Computed values

Mg2Cd2S3Se (P3m1) / PET-OMat-S (machine-learned potential) (remark: without LO-TO splitting) / highest zone-center phonon frequency 352 cm⁻¹
tetragonal BaC2 (I4/mmm) / revPBE / calculated band gap 1.81 eV
LaAg₂Al (Pnma) / r²SCAN / field gradient Vzz (La) -7.51 ×10²¹ V/m² / field gradient's asymmetry (La) 0.42 / quadrupole coupling size (La) 37.4 MHz / highest NQR line (La) 7.87 MHz / field gradient Vzz (Ag) 8.27 ×10²¹ V/m² / field gradient's asymmetry (Ag) 0.98
zirconia (C2/m), (010) surface plane, 10.4 Å thick film / HSE06 / surface energy 1.51 J/m² [measured: ZrO2 (monoclinic, P21/c): mean surface energy 1.9 J/m² (surface enthalpy, derived from experimental data)]